Computed values

- Mg5SeS4 (space group R-3m), temperature: 900, bands: hse06, doping: 19: Boltzmann transport at a constant relaxation time (r²SCAN's bands fitted to HSE06's, with spin-orbit coupling) p-type Seebeck coefficient S (10¹⁹ cm⁻³, 900 K, CRTA) 382 uV/K, conductivity effective mass m*_c for 10¹⁹ cm⁻³ p-type doping at 900 K 1.01 m0, hole Fermi-surface complexity factor (carrier density 10¹⁹ cm⁻³, T = 900 K) 0.5, maximum p-type power factor at 900 K (τ = 10 fs) 14.9 μW/(cm K²), peak thermoelectric power factor (PF) for holes along the most favourable axis at 900 K with a constant relaxation time of 10 fs 22.1 μW/(cm K²), p-type power factor anisotropy at 900 K (best-axis peak over worst-axis value at the same doping) 18.6